Calculated properties

Q: What does DFT (r2SCAN) give for Ba3IrO6 [No. 14]?
A: The cell volume is 336.6 Å³ and the number of formula units Z is 2.

Task: estimate the PET-MAD-S 1.6 (machine-learned potential) result for InGa3Al2N6 [P3m1].
Answer: cell volume 140.7 Å³ and number of atoms in the cell 12

Task: estimate the DFT (PBEsol) result for Hf2Ti2Mn3Ir [No. 47].
Answer: cell volume 115.8 Å³ and number of formula units Z 1

Q: What does DFT (r2SCAN) give for BaRuIrP2 [No. 119]?
A: The cell volume (Z = 2) is 200.3 Å³.

Q: What does DFT (PBEsol) give for HfTi7N4 [No. 44]?
A: The cell volume is 298.3 Å³ and the number of formula units Z is 2.

Q: What does MACE-MPA-0+D3(BJ) (machine-learned potential) give for C22H25Br2NO2S2Si [No. 2]?
A: The cell volume (Z = 2) is 1303 Å³.

Q: What does DFT (r2SCAN) give for Al2V4O13 [No. 2]?
A: The cell volume is 236.7 Å³ and the number of formula units Z is 1.

Q: What does r2SCAN+D3(BJ) give for GeCl2F2 [No. 43]?
A: The cell volume (40 atoms) is 929.6 Å³.

Q: What does r2SCAN+rVV10 give for Bi2SiTe5 [No. 2]?
A: The cell volume (Z = 8) is 2176 Å³ and the volume per atom is 34.00 Å³.

Task: estimate the DFT (PBEsol) result for Sc2InSe [No. 160].
Answer: cell volume (hexagonal axes) 261.5 Å³ and number of atoms in the cell 12

Task: estimate the SevenNet-0 (machine-learned potential) result for Sr4RuN4 [No. 15].
Answer: cell volume 681.8 Å³, number of atoms in the cell 36 and volume per atom 18.94 Å³

Q: What does DFT (r2SCAN) give for Ca2AuIn8 [No. 123]?
A: The cell volume (Z = 1) is 277.0 Å³.